Calculated properties

Compound; Theory; Remark; Result
cubic CdS(111)B/α-Cr2O3(0001) heterointerface, fit 2; r²SCAN+rVV10 with HSE06 band edges; -; "VBO (CdS relative to Cr2O3) 0.259 eV; CBO (CdS relative to Cr2O3) -2.18 eV"
tetragonal Cu2CdSnS4(001)/hexagonal InN(10-10) heterointerface; r²SCAN+rVV10 with HSE06 band edges; -; "VBO (Cu2CdSnS4 relative to InN) 0.314 eV; CBO (Cu2CdSnS4 relative to InN) 0.700 eV"
Amm2 BaTiO3(010) on Cmcm Al2TiO5(010); r²SCAN+rVV10 with HSE06 band edges; -; "VBO (BaTiO3 relative to Al2TiO5) 0.40 eV; CBO (BaTiO3 relative to Al2TiO5) -0.81 eV"
trigonal SrMg2As2(0001)/palmierite-type Ba3V2O8(0001) heterointerface; r²SCAN+rVV10 with HSE06 band edges; -; "VBO (SrMg2As2 relative to Ba3V2O8) 3.96 eV; CBO (SrMg2As2 relative to Ba3V2O8) 0.47 eV"
wurtzite-stannite Cu2MgSiSe4(010)/α-SrTa2O6(101) heterointerface; r²SCAN+rVV10 with HSE06 band edges; -; "VBO (Cu2MgSiSe4 relative to SrTa2O6) 1.95 eV; CBO (Cu2MgSiSe4 relative to SrTa2O6) -0.74 eV"
Pbam Pb3O4(100) on P31c Ge3N4(10-10); r²SCAN+rVV10 with HSE06 band edges; -; "VBO (Pb3O4 relative to Ge3N4) -0.42 eV; CBO (Pb3O4 relative to Ge3N4) -2.51 eV"
trigonal BeF2(10-10)/orthorhombic ScAlO3(100) heterointerface, fit 2; r²SCAN+rVV10 with HSE06 band edges; -; "VBO (BeF2 relative to ScAlO3) -3.13 eV; CBO (BeF2 relative to ScAlO3) 1.40 eV"
F-43m InP(100) on P-4m2 AlInAs2(001) [zincblende (100)], fit 4; r²SCAN+rVV10 with dielectric-dependent hybrid r²SCAN band edges; not checked against measurements; "VBO (InP relative to AlInAs2) -0.20 eV; CBO (InP relative to AlInAs2) -0.26 eV"
tetragonal Cs2HgO2(110)/tetragonal CuGaS2(101) heterointerface; r²SCAN+rVV10 with HSE06 band edges; -; "VBO (Cs2HgO2 relative to CuGaS2) -1.18 eV; CBO (Cs2HgO2 relative to CuGaS2) 0.0399 eV"
TiO2(101) [I41/amd]/orthorhombic ScAlN2(100) [wurtzite (11-20)] heterointerface; r²SCAN+rVV10 with HSE06 band edges; -; "VBO (TiO2 relative to ScAlN2) -2.68 eV; CBO (TiO2 relative to ScAlN2) -3.30 eV"
cubic ZrOS(110)/rhombohedral BaTiO3(11-20) heterointerface; r²SCAN+rVV10 with HSE06 band edges; -; "VBO (ZrOS relative to BaTiO3) 1.91 eV; CBO (ZrOS relative to BaTiO3) 1.72 eV"
cubic PbSe(111)/hexagonal CaAgAs(10-10) heterointerface; r²SCAN+rVV10 with HSE06 band edges; -; VBO (PbSe relative to CaAgAs) -0.892 eV
C2/c Ta2O5(111) on P-421m AgYTe2(100); r²SCAN+rVV10 with HSE06 band edges; -; "VBO (Ta2O5 relative to AgYTe2) -3.75 eV; CBO (Ta2O5 relative to AgYTe2) -0.50 eV"
cubic ZnSe(100)/SiO2(110) [I-42d] heterointerface; r²SCAN+rVV10 with HSE06 band edges; -; "VBO (ZnSe relative to SiO2) 3.00 eV; CBO (ZnSe relative to SiO2) -2.49 eV"
rhombohedral CuInO2(11-20)/cubic SiGe(110) heterointerface; r²SCAN+rVV10 with HSE06 band edges; -; "VBO (CuInO2 relative to SiGe) -1.71 eV; CBO (CuInO2 relative to SiGe) -1.03 eV"
tetragonal BaTiO3(110)/trigonal Si3N4(10-10) heterointerface; r²SCAN+rVV10 with HSE06 band edges; -; "VBO (BaTiO3 relative to Si3N4) -1.79 eV; CBO (BaTiO3 relative to Si3N4) -4.65 eV"